Calculated properties

1. Ga2NI (No. 187): vdW-DF cell volume V 198.5 Å³, number of atoms in the cell 8, volume per atom 24.81 Å³
2. Zn3BeSe4 (No. 160): r2SCAN unit cell volume (hexagonal axes, Z = 3) 512.6 Å³
3. KLaZr2O6 (No. 123): SevenNet-l3i5 (machine-learned potential) volume of the conventional unit cell 145.8 Å³, number of formula units Z 1, volume per atom 14.58 Å³
4. potassium germanium bromide (KGeBr3) (No. 140): r2SCAN+rVV10 volume of the conventional unit cell (20 atoms) 625.0 Å³, volume per atom 31.25 Å³
5. TiFe5 (Cmmm): PBEsol (remark: doubtful: it relaxed to a cell whose proportions differ from the given one's by over 8%) unit cell volume 137.0 Å³, number of formula units Z 2
6. HgGaTeSeI (Cm): r2SCAN+rVV10 unit-cell volume 324.6 Å³, number of formula units Z 2
7. chalcopyrite CdSnAs2 (I-42d): SOGGA unit cell volume (Z = 4) 443.0 Å³
8. Cu7Ni (No. 225): PBEsol unit cell volume (32 atoms) 359.7 Å³
9. ZnLaScO4 (I4mm): SevenNet-l3i5+D3(BJ) (machine-learned potential) volume of the conventional unit cell 175.5 Å³, number of atoms in the cell 14, volume per atom 12.53 Å³
10. ScTiN2 (P4mm): PBEsol volume of the unit cell (12 atoms) 122.1 Å³
11. SrCdSbF (P4/nmm): r2SCAN+rVV10 volume of the unit cell 186.1 Å³, number of formula units Z 2
12. Ta3Nb2C5 (No. 71): PBEsol cell volume 219.4 Å³, number of formula units Z 2
13. FeCo3GeSi3 (No. 146): PET-OMat-S (machine-learned potential) volume of the unit cell (hexagonal axes, 24 atoms) 270.7 Å³, volume per atom 11.28 Å³
14. Ag4Hf2S4TeSe (No. 8): r2SCAN cell volume (24 atoms) 578.4 Å³
15. ZrTaCAs (No. 164): r2SCAN unit-cell volume 121.8 Å³, number of atoms in the cell 8
16. CoNiCu4Al4 (No. 8): r2SCAN cell volume V 258.9 Å³, number of atoms in the cell 20
17. Ba3CaGeN4 (No. 14): r2SCAN conventional cell volume (36 atoms) 745.2 Å³
18. Cs2KMoF6 (No. 225): CHGNet 0.3.0 (machine-learned potential) volume of the unit cell (40 atoms) 832.5 Å³
19. Ba3Al2TiO8 (No. 8): SevenNet-0 (machine-learned potential) unit cell volume 431.1 Å³, number of formula units Z 2
20. NbPdTe5 (Cmcm): r2SCAN+rVV10 unit-cell volume (Z = 4) 784.0 Å³
21. MgGe2TeO6 (No. 225): MACE-MPA-0 (machine-learned potential) cell volume V 486.0 Å³, number of formula units Z 4, volume per atom 12.15 Å³
22. RbInS2 (No. 15): B3LYP volume of the unit cell 2044 Å³, number of formula units Z 16
23. scheelite-type calcium tungstate: PET-OMAD-S (machine-learned potential) volume of the conventional unit cell 307.4 Å³, number of formula units Z 4
24. Pd7In3 (C2/m): r2SCAN volume of the unit cell (Z = 2) 325.6 Å³